Computed values

MoIr2Si2 (P-3m1) by DFT-LDA → cell volume 71.74 Å³, number of atoms in the cell 5
V6PdGa (Pm-3) by r2SCAN meta-GGA → cell volume 110.2 Å³, number of formula units Z 1
SrThO3 (R3c) by r2SCAN meta-GGA → cell volume (hexagonal axes) 520.5 Å³, number of formula units Z 6, volume per atom 17.35 Å³
KCrP2S7 (C2) by PET-OMat-S (machine-learned potential) → cell volume 551.8 Å³, number of atoms in the cell 22
Ti2CoNi (P4/mmm) by r2SCAN meta-GGA → cell volume 53.48 Å³, number of formula units Z 1, volume per atom 13.37 Å³
Sc3MoCo4 (P4/mmm) by SevenNet-0 (machine-learned potential) → cell volume (8 atoms) 118.7 Å³, volume per atom 14.84 Å³
antifluorite Li2O by r2SCAN meta-GGA → cell volume (12 atoms) 95.64 Å³
LaAuO3 (P21/m) by SevenNet-l3i5+D3(BJ) (machine-learned potential) → cell volume (Z = 2) 158.3 Å³, volume per atom 15.83 Å³
HfNi2Si2 (I4/mmm) by MACE-MPA-0 (machine-learned potential) → cell volume 136.4 Å³, number of atoms in the cell 10
Eu3(PO4)2 (P-3m1) by r2SCAN meta-GGA → cell volume (Z = 1) 176.7 Å³, volume per atom 13.59 Å³
Cd2SSe (P4/nmm) by SevenNet-l3i5 (machine-learned potential) → cell volume (8 atoms) 179.0 Å³, volume per atom 22.38 Å³
Li2TeS4 (I-42m) by vdW-DF2 → cell volume (Z = 2) 369.0 Å³
TaWIr3Co3 (Amm2) by MACE-MPA-0 (machine-learned potential) → cell volume 217.3 Å³, number of formula units Z 2, volume per atom 13.58 Å³
RuGe (Pm-3m) by DFT (PBEsol) → cell volume (2 atoms) 27.05 Å³
PtCd5 (P-62m) by PET-OMat-S (machine-learned potential) → cell volume (Z = 1) 120.2 Å³
PdPt7Zn3 (Cm) by r2SCAN meta-GGA → cell volume 326.7 Å³, number of formula units Z 2